Calculated properties

Compound & Space group & System & Functional & Remark & Result \\
\hline
WO(PO4) & P212121 & - & r2SCAN+U & - & heat capacity at 50 K and constant volume 18.2 J/(mol K); heat capacity at 100 K and constant volume 46.9 J/(mol K); heat capacity at 200 K and constant volume 89.6 J/(mol K); heat capacity at 298 K and constant volume 114.8 J/(mol K); heat capacity at 600 K and constant volume 151.2 J/(mol K); heat capacity at 1000 K and constant volume 165.2 J/(mol K) \\
Sc2NiGa2 & Amm2, no. 38 & - & r²SCAN & - & energy above hull (E_hull) 55 meV/atom; cohesive energy (E_coh) 4.31 eV/atom; DOS at E_F 0.58 per eV per atom; Sommerfeld parameter γ from the bare DOS at E_F 6.80 mJ/(mol K²); calculated density 5.61 g/cm^3 \\
Mo3Al4Si2 & C2, no. 5 & - & r²SCAN & - & energy above hull (E_hull) 69 meV/atom; cohesive energy (E_coh) 4.84 eV/atom; DOS at E_F 0.49 per eV per atom; Sommerfeld parameter γ from the bare DOS at E_F 10.44 mJ/(mol K²); calculated density 5.75 g/cm^3 \\
Sc2Cr3Ge4 & P21/c, no. 14 & - & r²SCAN & - & energy above hull (E_hull) 0.0 meV/atom; cohesive energy (E_coh) 4.24 eV/atom; DOS at E_F 0.50 per eV per atom; Sommerfeld parameter γ from the bare DOS at E_F 10.53 mJ/(mol K²); calculated density 6.01 g/cm^3 \\
TlFeSe2 & C2/m, no. 12 & (100) slab, 10.3 Å slab & PBEsol+DMFT & not the ground state & electronic specific heat coefficient C_el/T 13.508 mJ/(mol K²) \\
HfMoVS6 & P312, no. 149 & - & PBEsol+DMFT & - & electronic specific heat coefficient C_el/T 32.373 mJ/(mol K²) \\
Ti2TaSb & P4/mmm, no. 123 & - & PET-OMAD-S (machine-learned potential) & - & lowest optical phonon frequency at Γ (imaginary shown as negative) 122.8 cm-1; mean coefficient of linear thermal expansion at T = 300 K 9.914 ppm/°C; in-plane (⊥ c) coefficient of linear thermal expansion at 300 K 7.729 ppm/°C; α_c at 300 K 14.28 ppm/°C; Grüneisen parameter at 300 K 1.732; constant-pressure heat capacity at 300 K 95.60 J/(mol K) \\
melt-quenched amorphous In2O3–SnO2–Al2O3–HfO2 (26.4 mol% In2O3, 50 mol% SnO2, 12.5 mol% Al2O3, 11.1 mol% HfO2) & - & - & r2SCAN+rVV10 & a learned potential made the glass & vibrational entropy at 300 K 2.33 k_B per atom; zero-point vibrational energy (ZPVE) 69.4 meV/atom \\